r²SCAN run on Ho6Cu16Al7 (Fm-3m) finished: electrons per atom (filled shells, Ho 5d) = 2.3, band centre from the Fermi level (filled shells, Ho 5d) = -2.16 eV, electrons per atom (filled shells, Cu 3d) = 9.7, band centre from the Fermi level (filled shells, Cu 3d) = -3.35 eV, electrons per atom (filled shells, Al 3p) = 2.7, band centre from the Fermi level (filled shells, Al 3p) = -2.97 eV
r²SCAN run on ReFeP (Pnma) finished: electrons per atom (filled shells, Re 5d) = 6.0, band centre from the Fermi level (filled shells, Re 5d) = -3.63 eV, electrons per atom (filled shells, Fe 3d) = 7.0, band centre from the Fermi level (filled shells, Fe 3d) = -2.57 eV, electrons per atom (filled shells, P 3p) = 3.5, band centre from the Fermi level (filled shells, P 3p) = -6.57 eV